DFT results

Crystal	Symmetry	Case	Method	Remark	Result
Mg2Ni2H5	P4/mmm	-	GGA-PBEsol	-	ρ 4.04 g cm⁻³; energy above the lowest-energy combination of other phases 25 meV/atom; Fermi-level density of states 0.18 per eV per atom
C₆H₈Cl₆Cu₂N₄	P-1	-	M11	not the ground state	calculated E_gap 8.2 eV
CsMnI₃	P6₃/mmc	-	r2SCAN+U+rVV10 and HSE06	-	frequency of the highest polar LO mode 179 1/cm
HfNiGa₂	I4mm	-	r²SCAN	-	Hf 5d electron count per atom (filled states) 3.1; normalized first moment of the occupied Hf 5d projected density of states about EF -3.03 eV; Ni 3d electron count per atom (filled states) 8.8; normalized first moment of the occupied Ni 3d projected density of states about EF -2.64 eV; Ga 4s electron count per atom (filled states) 1.0; normalized first moment of the occupied Ga 4s projected density of states about EF -7.51 eV
Ag₁₂NiIn₃	P4/mmm	-	r²SCAN	-	near-Fermi-level density of states (DOS, window half-width ≈ 0.4 eV) 0.343 states/eV per atom
CaSnSiO5	C2/c	-	r²SCAN	-	calculated lowest direct bandgap including spin-orbit interaction 4.32 eV
Ag₂ZnF₅(001) surface	Cmcm	15.9 Å thick layer	r2SCAN+D3(BJ)	-	calculated E_gap 0.0 eV
Rb₂CaSnO₄	I-4	-	HSE06	-	calculated E_gap 4.3 eV
MoSi₂(110) film on Si(001) substrate, Sc on the Mo site at the interface	-	0.56·10¹⁴ at./cm²	r²SCAN	another sort of site lies lower; a nearly equal site gives another shift; an idealized interface; this method failed its lab check	E(solute at interface) − E(solute in bulk MoSi₂) -1.07 eV; electron Schottky barrier height shift, doped minus undoped -0.05 eV
CaNi₂SiAs	I4mm	-	GGA-PBEsol	-	lowest optical-branch frequency at the BZ center (negative for an imaginary mode) 104.1 1/cm; ρph(300 K) in the ab plane 30.53 μΩ·cm; phonon resistivity ρph parallel to c at T = 300 K 18.63 μΩ·cm; electron-phonon coupling strength λ 0.399; electron mean free path at 300 K 5.262 nm
CsNaOsO4	I-4	-	SCAN+rVV10	-	V/N 23 Å³/atom
L21 Fe₂VGe	-	-	r²SCAN	-	modulus of rigidity (G) 104 GPa; E-modulus 262 GPa; lateral contraction ratio ν 0.26; ρ 8.22 g cm⁻³; bulk modulus 182 GPa; AU 0.43
Hf₂MnCo	P4/mmm	-	r²SCAN	-	bulk modulus 163 GPa
Ta₆NiPt₃	Amm2	-	optB86b-vdW	-	near-Fermi-level density of states (DOS, window half-width ≈ 0.2 eV) 0.774 states/eV per atom
Ac₂CuO₄	I4/mmm	-	r²SCAN	-	Néel transition temperature 239 K; magnetic ordering temperature in the mean-field approximation 449 K; Weiss temperature θW -218 K; energy span of the magnon dispersion 477 meV; maximum magnon velocity 160 km s⁻¹
Li₃DyBi₂S₆	C2/m	-	HSE06	4f levels left out	calculated E_gap 2.6 eV